ScCuTe2 (space group I-42d) / SevenNet-0 (machine-learned potential) / cell volume (Z = 4): 502.4 Å³
Ni3Ti-type Pd3Ti / optB88-vdW / volume of the conventional unit cell (Z = 4): 240.8 Å³
IrV3Zr2 (space group R-3m) / r²SCAN+rVV10 / cell volume V (hexagonal axes): 294.8 Å³ / number of atoms in the cell: 18
orthorhombic TaLaO4 / DFT-PBEsol / cell volume (24 atoms): 324.2 Å³ / volume per atom: 13.51 Å³
Si7Ge3Sn4 (space group R3m) / GFN1-xTB (tight binding) / unit cell volume (hexagonal axes): 1065 Å³ / number of formula units Z: 3
Cu2Mg2Sr3Sb4 (space group P-3m1) / r²SCAN+rVV10 / unit-cell volume: 302.2 Å³ / number of atoms in the cell: 11
B2 PtAl (space group Pm-3m) / DFT-PBEsol / cell volume V: 28.66 Å³ / number of atoms in the cell: 2
In3Na (space group Fm-3m) / DFT-PBE / conventional cell volume (16 atoms): 430.4 Å³